Simulation summary

Compound & Space group & System & Theory & Result \\
\hline
Ba2RhSn & R3m, #160 & - & r2SCAN+rVV10 & Sn 5p orbital occupancy per atom 3.3; E_F-referenced center of mass of the occupied Sn 5p partial DOS -2.17 eV \\
calcite-type InBO3 & R-3c, #167 & (10-17) facet & r2SCAN meta-GGA & surface energy γ 1.2 J m⁻² \\